DFT results

Q: What does r2SCAN give for tetragonal GaAgSr₆ [I4/mmm]?
A: The log moment slope with log volume is 0.10 and the hydrostatic bulk modulus is 18.0 GPa.

Q: What does r2SCAN give for Hf2MnCo5B2 [P4/mbm]?
A: The log moment slope with log volume is 1.22 and the hydrostatic bulk modulus is 214 GPa.

Task: estimate the r2SCAN+U result for brownmillerite GaMnCa₂O₅ [Ima2].
Answer: log moment slope with log volume 0.22 and hydrostatic bulk modulus 137 GPa

Q: What does r2SCAN give for tetragonal AuPt₂V [P4/mmm]?
A: The log moment slope with log volume is 3.53 and the hydrostatic bulk modulus is 194 GPa.

Task: estimate the r2SCAN result for tetragonal Sn₂Y₄Sb [I-42d].
Answer: log moment slope with log volume 0.47 and hydrostatic bulk modulus 65.1 GPa

Task: estimate the r2SCAN result for tetragonal InZnNi₆ [P4/mmm].
Answer: log moment slope with log volume 1.02 and hydrostatic bulk modulus 181 GPa

Task: estimate the r2SCAN result for monoclinic Cr₂Sc₂Si₂C [C2/m].
Answer: log moment slope with log volume 6.26 and hydrostatic bulk modulus 108 GPa

Q: What does r2SCAN+U give for NiInO3 [R3c]?
A: The log moment slope with log volume is 1.49 and the hydrostatic bulk modulus is 158 GPa.

Q: What does r2SCAN give for D019 PtCo₃?
A: The log moment slope with log volume is 0.41 and the hydrostatic bulk modulus is 229 GPa.

Q: What does r2SCAN give for Ti6CuGa5 [Cmmm]?
A: The log moment slope with log volume is 4.25 and the hydrostatic bulk modulus is 125 GPa.

Q: What does r2SCAN give for tetragonal Mo₂CeSi₂C [P4/mmm]?
A: The log moment slope with log volume is 2.27 and the hydrostatic bulk modulus is 174 GPa.

Task: estimate the r2SCAN+U result for monoclinic Mn₅La₄Si₄O₂₂ [C2/m].
Answer: log moment slope with log volume 0.21 and hydrostatic bulk modulus 140 GPa

Q: What does r2SCAN give for Mo2Mn3Co [R-3m]?
A: The log moment slope with log volume is 2.30 and the hydrostatic bulk modulus is 166 GPa.

Task: estimate the r2SCAN result for tetragonal Zn₂Ca₄N [I4₁/amd].
Answer: log moment slope with log volume 0.38 and hydrostatic bulk modulus 42.6 GPa

Task: estimate the r2SCAN result for Ba2AgIn3 [Cm].
Answer: log moment slope with log volume -3.43 and hydrostatic bulk modulus 33.6 GPa

Task: estimate the r2SCAN result for orthorhombic CuCo₂Sc₆ [Immm].
Answer: log moment slope with log volume 5.83 and hydrostatic bulk modulus 74.3 GPa